{"formula": "1H-CaAlSi", "xc": "DFT (PBE)", "cell volume (Z = 1) [Å³]": 67.30}